compound & symmetry & functional & net magnetic moment [μB/formula unit] \\
\hline
Sc$_{3}$SiSe$_{2}$ & Immm, No. 71 & DFT-r2SCAN & 0.00 \\